{"compound": "Ba1 Fe2 O6 Sr2", "space_group": "I4/mmm, tetragonal", "method": "r2SCAN+U", "effective mass of conduction electrons within the a–b plane [m_e]": 0.97, "me* along c [m_e]": 1.5}
{"compound": "Ag1 B1 Se2", "space_group": "C2/c, monoclinic", "method": "r2SCAN+rVV10", "remark": "has imaginary modes", "lowest phonon frequency ω_min (imaginary shown as negative) [cm^-1]": -49, "highest lattice vibrational frequency [cm^-1]": 712}
{"compound": "As2 Bi2 Pd7 Zn1", "space_group": "C2/m, monoclinic", "method": "r²SCAN", "CIELAB lightness": 85, "colour parameter a*": 2, "CIELAB b*": 3, "C*": 4}
{"compound": "Ni37 O38 Pb1", "space_group": "R-3, rhombohedral", "method": "r2SCAN+U", "net spin moment [μB per atom]": 0.0}
{"compound": "P5 S1 Sc6", "space_group": "C2/m, monoclinic", "method": "r²SCAN", "Sc 3d electron count per atom (filled states)": 1.8, "normalized first moment of the occupied Sc 3d projected density of states about EF [eV]": -3.23, "P 3p electron count per atom (filled states)": 4.1, "normalized first moment of the occupied P 3p projected density of states about EF [eV]": -3.10, "S 3p electron count per atom (filled states)": 4.8, "normalized first moment of the occupied S 3p projected density of states about EF [eV]": -4.78}
{"compound": "a-Si31.9Al1.7O66.4", "method": "r²SCAN", "remark": "a learned potential made the glass", "per-atom formation energy [eV/atom]": -2.914}
{"compound": "P1 Rh1 Zr1", "space_group": "P21/m, monoclinic", "method": "HSE", "theoretical band gap [eV]": 0.0}
{"compound": "Cr3 Sn1", "space_group": "Pm-3n, cubic", "system": "same cell size and shape as Cr3Al", "method": "AM05", "DOS near EF (about ±0.2 eV) [states/eV per atom]": 0.795, "largest local spin magnetic moment μ_spin [μ_B]": 0.000}
{"compound": "Cu2 S1 Te2 Zr1", "space_group": "C2/m, monoclinic", "system": "evaluated at temperature T = 300 K", "method": "r²SCAN", "median group velocity of heat-carrying phonons along the direction of highest thermal conductivity [km s⁻¹]": 1.5, "median lifetime of phonons carrying heat along the best-conducting direction [ps]": 20}
{"compound": "Ir9 V1 W2", "space_group": "P4/mmm, tetragonal", "method": "r²SCAN", "V 3d electron count per atom (filled states)": 3.8, "normalized first moment of the occupied V 3d projected density of states about EF [eV]": -2.51, "W 5d electron count per atom (filled states)": 4.8, "normalized first moment of the occupied W 5d projected density of states about EF [eV]": -4.30, "Ir 5d electron count per atom (filled states)": 7.9, "normalized first moment of the occupied Ir 5d projected density of states about EF [eV]": -4.02}
{"compound": "triclinic NaTiSi2O6", "method": "r2SCAN+U", "distance between the nearest silicon and oxygen atoms [Å]": 1.59, "distance between the nearest titanium and oxygen atoms [Å]": 1.94, "distance between the nearest sodium and oxygen atoms [Å]": 2.36}
{"compound": "Co2 Ga3 Sc1", "space_group": "Cmcm, orthorhombic", "method": "r²SCAN", "logarithmic derivative of the magnetic moment with respect to volume": 9.31, "bulk modulus −V(∂P/∂V) [GPa]": 114}
{"compound": "La2 Ni1 Rh4 Sb3", "space_group": "P-4m2, tetragonal", "method": "r²SCAN", "ρλ along the worst axis [×10⁻¹⁶ Ω m²]": 46.3, "spin polarization of the current [%]": 26}
{"compound": "Ca1 Rh2 Zn3", "space_group": "P6/mmm, hexagonal", "method": "r²SCAN", "reflectance (λ = 450 nm) [%]": 44, "reflectance (λ = 550 nm) [%]": 47, "reflectance (λ = 633 nm) [%]": 51, "reflectance (λ = 650 nm) [%]": 53}
{"compound": "H6 Na1 Rb2 Rh1", "space_group": "P-3m1, trigonal", "system": "evaluated at temperature T = 300 K", "method": "r²SCAN", "lattice thermal conductivity along the a axis [W/mK]": 2.6, "b-direction phonon thermal conductivity kph [W/mK]": 2.6, "lattice thermal conductivity along [001] [W/mK]": 4.7}
{"compound": "BaAu2In2", "space_group": "I4/mmm", "method": "r²SCAN", "free-carrier plasma energy without interband screening [eV]": 5.31, "lowest principal unscreened plasma frequency [eV]": 4.42, "lowest bulk plasmon energy [eV]": 9.96, "LSPR quality factor −ε′/ε″ (λ = 633 nm)": 0.63, "αs (opaque sample) [%]": 36, "luminous transmittance T_lum for a 10 nm thin film [%]": 34}
{"compound": "K3TaSeS3", "space_group": "R3m", "method": "r2SCAN+rVV10", "incompressibility [GPa]": 21}
{"compound": "Pd1 Rh1", "space_group": "R-3m, rhombohedral", "method": "r²SCAN", "imaginary dielectric function ε2 (interband only) at 0.5 eV": 207, "imaginary dielectric function ε2 (interband only) at 0.75 eV": 133, "imaginary dielectric function ε2 (interband only) at 1 eV": 65, "imaginary dielectric function ε2 (interband only) at 1.25 eV": 43, "imaginary dielectric function ε2 (interband only) at 1.5 eV": 36, "imaginary dielectric function ε2 (interband only) at 2 eV": 24}
{"compound": "Fe2 Mo1 O9 Sr3", "space_group": "P-3m1, trigonal", "method": "r2SCAN+U", "electron DOS effective mass [m_e]": 3.3, "300 K effective density of conduction-band states NC [per cm³]": 1.5e+20, "CB1–CB2 separation within the CBM spin channel [eV]": 0.05, "hole eff. mass [m_e]": 1.1, "valence band DOS mass [m_e]": 3.4, "effective density of states for holes at T = 300 K [per cm³]": 1.6e+20}
{"compound": "CdC6O4Cl2·3H2O", "space_group": "C2/c, monoclinic", "system": "(011) slab, O (out of OH) termination above H (out of OH) and Cl", "method": "r2SCAN+rVV10", "energy of occupied surface states above the valence band maximum [eV]": 0.79, "directionally averaged tensile surface stress [N/m]": 0.1}
{"compound": "Cu1 I1 O2 Sr1", "space_group": "Cmcm, orthorhombic", "method": "r²SCAN", "hull distance [meV atom⁻¹]": 1, "cohesive energy per atom [eV/atom]": 4.16, "ρ [g cm⁻³]": 4.85, "formation energy E_f calculated with spin–orbit coupling (SOC) [eV/atom]": -1.628}
{"compound": "Au5InSi", "space_group": "P4/mmm", "method": "HSE", "theoretical band gap [eV]": 0.0}
{"compound": "Cu1 Ga3 Pd12", "space_group": "P4/mmm, tetragonal", "method": "r²SCAN", "mean atomic volume [Å³ per atom]": 15}
{"compound": "Fe1 S1 Sb1", "space_group": "P21/c, monoclinic", "system": "F-for-S substitution (F(S))", "method": "r2SCAN with HSE06 band edges", "remark": "further charges may be stable", "PL band width W(300 K) for electron capture by the +1 state [eV]": 0.24}